DFT results

Ba2GaTe4 in P21/m
functional: r2SCAN+rVV10
shear modulus of elasticity: 15.4 GPa
elastic modulus (E): 39.4 GPa
lateral contraction ratio ν: 0.28
density ρ: 5.58 g/cm^3
bulk modulus under hydrostatic loading: 28.9 GPa
universal anisotropy index (5G_V/G_R + K_V/K_R − 6): 1.7

Sc2VRu3 in Cmmm
functional: r2SCAN meta-GGA
shear modulus of elasticity: 87.5 GPa
elastic modulus (E): 227 GPa
lateral contraction ratio ν: 0.30
density ρ: 8.06 g/cm^3
bulk modulus under hydrostatic loading: 184 GPa
universal anisotropy index (5G_V/G_R + K_V/K_R − 6): 0.34

LiAsF6·3H2O in P63mc
functional: r2SCAN+rVV10
shear modulus of elasticity: 13 GPa
elastic modulus (E): 33 GPa

Fe14GaMn in Cmmm
functional: r2SCAN meta-GGA
shear modulus of elasticity: 53 GPa